First-principles data

crystal; symmetry; theory; spin moment of lanthanum [μB]
La5Ge3; No. 193; r2SCANh; 0.16